First-principles data

According to hybrid DFT (HSE06), a slab cut parallel to the (001) plane of Sc2NiAl4Si2 (≈9-Å-thick layer with the outermost Sc substituted by Lu, indices in the ordered crystal's lattice basis) (remark: doubtful) has a work function φ of 2.79 eV.
At the DFT (PBEsol) level, a slab cut parallel to the (101) plane of SrNi4Sn2 (thickness t ≈ 8 Å) shows a work function φ of 3.77 eV.
At the DFT (r2SCAN) level, the (110) surface of Hf3NbO in Pm-3m (ending in 2 Hf over HfNbO) shows a work function φ of 3.39 eV.
At the DFT (r2SCAN) level, the (100) surface of TaH2 in Fm-3m (ending in Ta over 2 H) shows a work function φ of 4.63 eV.